Calculated properties

G0W0@r²SCAN run on NaPdPCl6 (P1) finished: calculated excess of the least direct gap over the band gap by G0W0, before the exciton = 0.07 eV